Calculated properties

L10 PdFe; CHGNet 0.3.0 (machine-learned potential) (remark: doubtful: it relaxed to a cell whose proportions differ from the given one's by over 8%); unit cell volume (2 atoms) 27.73 Å³
Na2PtS2 [Immm]; r2SCAN meta-GGA; unit cell volume 199.0 Å³; number of atoms in the cell 10; volume per atom 19.90 Å³
Ba2InBi4 [I4/mmm]; r2SCAN+rVV10; conventional cell volume (Z = 2) 509.5 Å³; volume per atom 36.39 Å³
MgGa12Al6 [R-3m]; r2SCAN meta-GGA; unit cell volume (hexagonal axes, Z = 3) 1046 Å³
K2Er2NpSe6 [C2/m]; r2SCAN+rVV10; conventional cell volume 671.2 Å³; number of atoms in the cell 22
CdGaSbTe [R3m]; DFT (PBEsol); unit cell volume (hexagonal axes, Z = 3) 374.6 Å³
Ti4C2PSe [P-6m2]; HSE06 hybrid DFT; cell volume V 101.9 Å³; number of atoms in the cell 8
InAlBN3 [Cmcm]; rev-vdW-DF2; volume of the unit cell 266.3 Å³; number of atoms in the cell 24